Simulation summary

[DFT-HSE06] NbMnAl (space group P63/mmc), spins ferromagnetic (remark: doubtful): enthalpy of formation = -0.20 eV/atom
[r²SCAN with HSE06 band edges] Li4SrP2 (space group R-3m, #166), vanadium at the lithium position, growth environment most conducive to this defect, lattice site 6c (0, 0, 0.14): E_form (EF at midgap) = 1.10 eV